First-principles data

CuGeO3 [P4/m]
functional: r²SCAN
total magnetic moment per formula unit: 0.00 μ_B

NbFeCd2O6 [R3]
functional: r2SCAN+U
total magnetic moment per formula unit: 0.00 μ_B

Zn4Pt5Fe [P4/mmm]
functional: r2SCAN+rVV10
remark: another spin order may be lower
total magnetic moment per formula unit: 3.73 μ_B

GaFeNaF6 [P321]
functional: r²SCAN
remark: another spin order may be lower
total magnetic moment per formula unit: 4.00 μ_B

IrC2O2Cl3 [C2/m]
functional: r2SCAN+D4
total magnetic moment per formula unit: 0.00 μ_B

Al4Ag5 [P-1]
functional: r²SCAN
total magnetic moment per formula unit: 0.00 μ_B

GaZnTh [P-6m2]
functional: r²SCAN
total magnetic moment per formula unit: 0.00 μ_B

CoZrSi [Imm2]
functional: r²SCAN
total magnetic moment per formula unit: 0.00 μ_B